Computed values

r2SCAN meta-GGA gives Mg3HgO4 [P-43m] a cell volume V (8 atoms) of 104.9 Å³.